Within r2SCAN meta-GGA, SrLa2IrO6 [P21/c] is found to have a mean-field critical temperature of 8.6 K, a paramagnetic Curie temperature θ_p of -0.83 K, a bandwidth of the spin-wave dispersion of 5.7 meV and a maximum magnon velocity of 2.6 km/s. In5AlAs6 [P3m1] (-0.75% uniaxial strain along [1-100]) was studied in r2SCAN+SOC, where its calculated bandgap equals 0.29 eV. AgInTeS4 [Imma] was studied in r2SCAN+SOC (remark: The undoped crystal's own electrons and holes change the coefficient by 10 μV/K or more up to 10¹⁸ per cm³ at 600 K and up to 10¹⁹ at 900 K, and the second set's often at heavier doping and lower temperature too. Those values, of which some even have their sign reversed, hang on the gap, and on giving electrons and holes the same relaxation time. r2SCAN usually makes a gap too narrow. HSE06 gives these bands a gap of 1.16 eV), where its S (undoped, τ ∝ 1/DOS, 600 K) equals -663 uV/K and its S (undoped, τ ∝ 1/DOS, 900 K) equals -440 uV/K. KHo(CO3)2 [C2/c] was studied in r2SCAN meta-GGA, where its phonon cut-off frequency ν_max equals 1660 1/cm, its highest zone-center longitudinal optical phonon frequency equals 1660 1/cm, its average phonon frequency equals 529 1/cm, its Debye temperature θ_D from the average phonon frequency equals 1015 K, its largest frequency gap in the phonon band structure equals 289 1/cm and its zero-point vibrational energy equals 98.4 meV atom⁻¹. HfZr2NbN4 [P2/m] was studied in r2SCAN meta-GGA, where its magnitude of e²qQ/h at the Nb site equals 7.87 MHz and its maximum niobium nuclear quadrupole resonance (NQR) frequency equals 1.22 MHz. Within r2SCAN+U, HgCr2(P2O7)2 [P-1] is found to have a m_h* (∥ a) of 2.1 m_0. YSBr [Pmmn] was studied in r2SCAN+rVV10, where its energy above the convex hull equals 0.0 meV atom⁻¹, its E_coh equals 5.27 eV per atom and its density equals 3.82 g/cm^3. As measured, it has a density of 3.79 g/cm³ (FeOCl type, X-ray density). Sc2MgHf2 [P-3m1] was studied in r2SCAN meta-GGA, where its total magnetic moment per atom equals 0.00 μ_B/atom. Within PBEsol+SOC, BiNiSe [P213] is found to have a Drude plasma energy of 2.8 eV, an rms Fermi velocity of 0.32 ×10⁶ m/s, an electron–phonon coupling-weighted log-average phonon energy ħω_log of 14 meV, an Allen–Dynes root-mean-square phonon frequency ω_2 of 16 meV, a λ⟨(ħω)²⟩ of 85 meV² and a λ-weighted median phonon energy of 15 meV. Sr2RuO5 [Pnma] was studied in r2SCAN meta-GGA, where its mean atomic volume equals 14.3 A^3/atom. Within r2SCAN+rVV10, a random mixed crystal of Fe0.083Bi1.917S3 [Pnma] is found to have an enthalpy of mixing of 16.6 meV atom⁻¹, an interaction parameter Ω of 1.038 eV per shared site, a net magnetic spin moment μ_spin of 0.08 μ_B/atom, a density of 6.68 g/cm^3 and a volume expansion relative to Vegard's rule of 0.1 %. CaYbSbI [R3m] was studied in r2SCAN+rVV10, where its electron occupation of the 5d subshell per ytterbium atom equals 1.6, its electron occupation of the 4f subshell per ytterbium atom equals 13.9, its ytterbium 4f band centre (filled states only, Fermi level at zero) equals -0.15 eV, its electron occupation of the 5s subshell per antimony atom equals 1.5, its antimony 5s band centre (filled states only, Fermi level at zero) equals -9.38 eV and its electron occupation of the 5p subshell per antimony atom equals 4.4.